Simulation summary

- Co1 Fe2 Ga1 N1 (P4/mmm): DFT-r2SCAN ΔE_hull 282 meV per atom, energy of cohesion 4.42 eV/atom, DOS(EF) 0.56 per eV per atom, bare electronic specific heat coefficient γ 6.55 mJ/(mol K²), crystallographic density Dx 7.85 g/cm³
- C2 Hf1 Sc3 Sn2 (P3m1): DFT-r2SCAN ΔE_hull 26 meV per atom, energy of cohesion 5.84 eV/atom, DOS(EF) 0.38 per eV per atom, bare electronic specific heat coefficient γ 7.12 mJ/(mol K²), crystallographic density Dx 6.64 g/cm³, SOC-corrected formation energy -0.816 eV/atom
- CuAuO2 (R-3m): DFT-r2SCAN ΔE_hull 0.0 meV per atom, energy of cohesion 3.74 eV/atom, DOS(EF) 0.18 per eV per atom, bare electronic specific heat coefficient γ 1.72 mJ/(mol K²), crystallographic density Dx 10.37 g/cm³, SOC-corrected formation energy -0.493 eV/atom
- Ni1 Sc1 Zr1 (Pnma): DFT-r2SCAN ΔE_hull 0.0 meV per atom, energy of cohesion 5.15 eV/atom, DOS(EF) 0.71 per eV per atom, bare electronic specific heat coefficient γ 5.01 mJ/(mol K²), crystallographic density Dx 5.73 g/cm³
- Cu1 In3 Y8 (P6_3mc): DFT-r2SCAN ΔE_hull 0.0 meV per atom, energy of cohesion 4.09 eV/atom, DOS(EF) 0.76 per eV per atom, bare electronic specific heat coefficient γ 21.5 mJ/(mol K²), crystallographic density Dx 5.59 g/cm³
- Ba1 Cu6 Si2 (P4/mmm): DFT-r2SCAN ΔE_hull 74 meV per atom, energy of cohesion 3.99 eV/atom, DOS(EF) 0.36 per eV per atom, bare electronic specific heat coefficient γ 7.74 mJ/(mol K²), crystallographic density Dx 6.38 g/cm³
- Ba1 Mg1 Pd1 (Pnma): DFT-r2SCAN ΔE_hull 15 meV per atom, energy of cohesion 3.10 eV/atom, DOS(EF) 0.42 per eV per atom, bare electronic specific heat coefficient γ 2.97 mJ/(mol K²), crystallographic density Dx 5.35 g/cm³
- Pd1 Pt9 Sn2 (P4/mmm): DFT-r2SCAN ΔE_hull 36 meV per atom, energy of cohesion 5.39 eV/atom, DOS(EF) 1.01 per eV per atom, bare electronic specific heat coefficient γ 28.6 mJ/(mol K²), crystallographic density Dx 18.25 g/cm³, SOC-corrected formation energy -0.220 eV/atom
- Ba3 Ca2 Sr2 (C2/m): DFT-r2SCAN ΔE_hull 35 meV per atom, energy of cohesion 1.96 eV/atom, DOS(EF) 0.63 per eV per atom, bare electronic specific heat coefficient γ 10.43 mJ/(mol K²), crystallographic density Dx 2.81 g/cm³
- BaPdAuSb2 (P21/m): r2SCAN+rVV10 ΔE_hull 15 meV per atom, energy of cohesion 4.01 eV/atom, DOS(EF) 0.34 per eV per atom, bare electronic specific heat coefficient γ 4.05 mJ/(mol K²), crystallographic density Dx 9.08 g/cm³, SOC-corrected formation energy -0.792 eV/atom
- Ge2 Hf2 Zn1 (C2/m): DFT-r2SCAN ΔE_hull 48 meV per atom, energy of cohesion 4.90 eV/atom, DOS(EF) 0.21 per eV per atom, bare electronic specific heat coefficient γ 2.50 mJ/(mol K²), crystallographic density Dx 10.91 g/cm³, SOC-corrected formation energy -0.508 eV/atom
- Sc2FeAl3 (R-3m): DFT-r2SCAN ΔE_hull 7 meV per atom, energy of cohesion 4.37 eV/atom, DOS(EF) 0.75 per eV per atom, bare electronic specific heat coefficient γ 10.56 mJ/(mol K²), crystallographic density Dx 3.66 g/cm³
- Cr1 Mn3 V2 (P4/mmm): DFT-r2SCAN ΔE_hull 0.0 meV per atom, energy of cohesion 3.92 eV/atom, DOS(EF) 0.33 per eV per atom, bare electronic specific heat coefficient γ 4.62 mJ/(mol K²), crystallographic density Dx 6.45 g/cm³
- Ta2W3Mo2 (C2/m): DFT-r2SCAN ΔE_hull 33 meV per atom, energy of cohesion 7.40 eV/atom, DOS(EF) 0.44 per eV per atom, bare electronic specific heat coefficient γ 7.21 mJ/(mol K²), crystallographic density Dx 16.07 g/cm³, SOC-corrected formation energy -0.107 eV/atom
- Ag5 Sc4 Y1 (P4/mmm): DFT-r2SCAN ΔE_hull 6 meV per atom, energy of cohesion 3.73 eV/atom, DOS(EF) 0.66 per eV per atom, bare electronic specific heat coefficient γ 15.7 mJ/(mol K²), crystallographic density Dx 6.49 g/cm³
- La2ScSb2 (P4/mbm): r2SCAN+rVV10 ΔE_hull 86 meV per atom, energy of cohesion 4.80 eV/atom, DOS(EF) 0.86 per eV per atom, bare electronic specific heat coefficient γ 10.10 mJ/(mol K²), crystallographic density Dx 6.26 g/cm³, SOC-corrected formation energy -1.150 eV/atom